Fe<sub>2</sub>BiSbO<sub>8</sub> in Immm, No. 71 by DFT-r2SCAN (remark: not the ground state) => magnetic moment per formula unit 9.99 μB
Ti2TaNb2O7(PO4)3 in P2/c by DFT-r2SCAN => magnetic moment per formula unit 0.00 μB
Fe2SeTe in P-6m2 by DFT-r2SCAN (remark: another spin order may be lower) => magnetic moment per formula unit 5.52 μB
Te<sub>2</sub>Se in C2, No. 5 by r2SCAN+rVV10 => magnetic moment per formula unit 0.00 μB
La2FeAlO6 in P4/mmm by DFT-PBE (remark: doubtful; another spin order may be lower) => magnetic moment per formula unit 2.47 μB
Li<sub>3</sub>SbO<sub>3</sub> in R-3, No. 148 by DFT-r2SCAN => magnetic moment per formula unit 0.00 μB
LuPtGe in Pnma, No. 62 by DFT-r2SCAN => magnetic moment per formula unit 0.00 μB
CaMnN<sub>2</sub> in Fdd2, No. 43 by DFT-r2SCAN => magnetic moment per formula unit 3.0 μB
(CH<sub>4</sub>)(S<sub>8</sub>) in P2, No. 3 by r2SCAN+rVV10 => magnetic moment per formula unit 0.00 μB
Sr<sub>3</sub>PBr<sub>3</sub> in I4<sub>1</sub>32, No. 214 by r2SCAN+rVV10 => magnetic moment per formula unit 0.00 μB
MgCd2ZnS4 in I-4 by DFT-r2SCAN => magnetic moment per formula unit 0.00 μB
dolomite-type barium titanium borate by r2SCAN+rVV10 => magnetic moment per formula unit 0.00 μB
FeAl in P4/mmm by DFT-r2SCAN => magnetic moment per formula unit 0.00 μB
half-Heusler MnPtSn in F-43m by r2SCAN0 => magnetic moment per formula unit 4.4 μB
Rb<sub>2</sub>ZrSb<sub>2</sub>Te<sub>6</sub> in C2/m, No. 12 by r2SCAN+rVV10 => magnetic moment per formula unit 0.00 μB
Na2NiO3 in C2/m by DFT-r2SCAN => magnetic moment per formula unit 0.00 μB